DFT (r2SCAN) gives the 155Gd Mössbauer spectrum of trigonal NaGd(SO$_{4}$)$_{2}$·H$_{2}$O (space group P3$_{2}$21, no. 154) a Gd Mössbauer isomer shift with respect to a source in SmPd$_{3}$ of 0.64 mm/s, a quadrupole coupling eQV_zz at the Gd site of 2.29 mm/s, an electric field gradient V$_{zz}$ at Gd of 5.20 ×10²¹ V/m² and an EFG asymmetry parameter η at the Gd site of 0.77.